Calculated properties

Q: What does HSE06 give for BaVF$_6$ (C2/m)?
A: The largest magnitude of the magnetisation integrated over one V-centred atomic sphere is 0.78 Bohr magnetons.

Q: What does r2SCAN give for Sn₄GePI(100) surface (I4̄)?
A: The E$_{surf}$ is 0.26 J/m2.

Q: What does r2SCAN+U give for MgNiAs2O7 (P21/c)?
A: The effective mass of electrons at an angle of 9° to the normal of the ab plane is 0.45 m_0 and the electron effective mass perpendicular to that direction is 0.49 m_0.

Task: estimate the r2SCAN+rVV10 result for K$_3$BeCl$_5$ (I4/mcm).
Answer: electron effective mass m* 0.43 m_0

Task: estimate the r2SCAN result for Ti$_3$Co$_4$In (R$\bar{3}$m).
Answer: elastic tensor component C$_{11}$ 298 GPa, elastic tensor component C$_{12}$ 95.6 GPa, elastic tensor component C$_{13}$ 92.9 GPa, elastic tensor component C$_{33}$ 287 GPa, elastic tensor component C$_{44}$ 91.1 GPa and elastic tensor component C$_{14}$ -9.6 GPa

Task: estimate the r2SCAN+rVV10 result for YAsSe4 (P-1).
Answer: effective electron mass at 13° to the [110] direction 0.46 m_0, effective electron mass at 17° to the [1$\bar{1}$0] direction 0.57 m_0 and effective mass of electrons at an angle of 16° to the normal of the ab plane 3.2 m_0

Experimentally, SnO2 (cassiterite, P42/mnm) has a density of 6.99 g/cm³ (gem-quality mineral).
Q: What does r2SCAN+D3(BJ) give for SnO$_2$ (tin dioxide) (P$\bar{3}$m1)?
A: The mass per unit volume is 6.280 g/cm3, the mean nearest-neighbour distance is 2.094 Å, the cell parameter a is 3.196 Å, the c lattice constant is 4.506 Å and the ⟨d⟩ from the O site to its 3 NNs is 2.094 Å.

Q: What does r2SCAN+rVV10 give for Ba$_2$P$_2$S$_6$ (barium hexathiohypodiphosphate) (P2$_1$/c)?
A: The 1D u$_{rms}$(Ba) at 298 K is 0.121 Å, the 1D u$_{rms}$(P) at 298 K is 0.104 Å and the 1D u$_{rms}$(S) at 298 K is 0.123 Å.

Task: estimate the HSE06 result for tetragonal double perovskite Cs$_2$AgAuCl$_6$(100) (7.2 Å thick film).
Answer: surface electron affinity χ 4.66 eV

Task: estimate the r2SCAN result for Ge₄SSeTe₂ (R3m) (ordered R3m structure with 10% unlike-atom pairs).
Answer: formation enthalpy -0.08 eV/atom

Task: estimate the r2SCAN+rVV10 result for NiCu$_2$Si (I4/mmm).
Answer: volume per atom 11.0 Å3/atom

Task: estimate the r2SCAN result for the (10-11) surface of Sc2AsS (R-3m) (ending in half a plane of S over Sc).
Answer: E$_{surf}$ 1.11 J/m2

Task: estimate the r2SCAN result for Pd$_2$Ag$_3$ (P2$_1$/m).
Answer: worst-axis ρ$_{0λ}$ 17.4 ×10⁻¹⁶ Ω m²

Task: estimate the r2SCAN+rVV10 result for CsMnSb (P4/nmm).
Answer: bulk modulus 22 GPa

Task: estimate the r2SCAN with spin–orbit coupling result for Li$_4$MnRhO$_6$ (C2).
Answer: m$_L$(Mn) with the spin axis along [−0.71 0 1] -0.016 Bohr magnetons, m$_L$(Rh) with the spin axis along [−0.71 0 1] -0.033 Bohr magnetons, m$_L$(Mn) with the spin axis along [1 0 0.84] -0.020 Bohr magnetons and m$_L$(Rh) with the spin axis along [1 0 0.84] 0.118 Bohr magnetons

Q: What does r2SCAN give for a N-for-O substitution (N$_{O}$) in baddeleyite-type hafnium oxide?
A: The metastable trap level E$_t$ − E$_v$ (+3/+4) is 0.51 eV, the metastable trap level E$_t$ − E$_v$ (+2/+3) is 0.35 eV, the metastable trap level E$_t$ − E$_v$ (+1/+2) is 1.09 eV, the metastable trap level E$_t$ − E$_v$ (0/+1) is 0.80 eV and the metastable trap level E$_t$ − E$_v$ (-1/0) is 0.89 eV.

Task: estimate the r2SCAN+rVV10 result for K$_3$Sc$_3$ZrTe$_8$ (R$\bar{3}$m).
Answer: d$_{NN}$(Sc–Te) 2.93 Å, d$_{NN}$(Zr–Te) 2.94 Å and d$_{NN}$(K–Te) 3.45 Å

Q: What does r2SCAN give for BaCa2Au4 (Immm)?
A: The absorption cross section per particle volume (C$_{abs}$/V) for a small sphere immersed in water, 400 to 700 nm is 29 μm²/μm³ and the absorption cross section per particle volume (C$_{abs}$/V) for a small sphere immersed in water, 700 to 1350 nm is 8.9 μm²/μm³.

Task: estimate the r2SCAN with spin–orbit coupling result for CB electrons in MgCdTe$_2$ (Pmc2$_1$).
Answer: S (600 K, doping 1e+18 cm⁻³) -354 μV/K, S (600 K, doping 1e+19 cm⁻³) -171 μV/K and S (600 K, doping 1e+20 cm⁻³) -63 μV/K

Q: What does r2SCAN give for Ti$_2$Pd$_2$LiAg (Amm2)?
A: The lowest optical-branch frequency at the BZ center (negative for an imaginary mode) is -28.65 cm⁻¹.

Task: estimate the r2SCAN+rVV10 with HSE06 band edges result for a N-for-Se substitution (N$_{Se}$) in ScSiSe$_3$ (R$\bar{3}$) (in the growth limit that most favours this defect) (remark: further charges may be stable).
Answer: ΔH$_f$ (E$_F$ = E$_{VBM}$ + E$_g$/2) 2.77 eV

Q: What does r2SCAN give for Mn3Sn2Se2 (R-3m)?
A: The orbital-resolved DOS at E$_F$ for Mn 3d (eV⁻¹ per Mn atom) is 0.50, the orbital-resolved DOS at E$_F$ for Sn 5s (eV⁻¹ per Sn atom) is 0.027, the orbital-resolved DOS at E$_F$ for Sn 5p (eV⁻¹ per Sn atom) is 0.44 and the orbital-resolved DOS at E$_F$ for Se 4p (eV⁻¹ per Se atom) is 0.17.

Task: estimate the r2SCAN+rVV10 result for AlSeCl (C2/m).
Answer: energy separation between the two highest valence bands 0.20 eV

Q: What does r2SCAN give for the Al 2p core level of YAl3N4 (Cm) (reference: aluminium, in space group 225)?
A: The electron binding energy with the valence band edge E$_v$ taken as zero is 72.06 eV, the XPS binding energy shift is -0.64 eV, the initial-state term of the binding energy shift ΔE$_B$ is -2.28 eV and the final-state screening contribution to the chemical shift is 1.64 eV.